DFT results

According to GW (G0W0@PBEsol), tantalum diarsenide (P6422) has a calculated electronic band gap of 0.0 eV.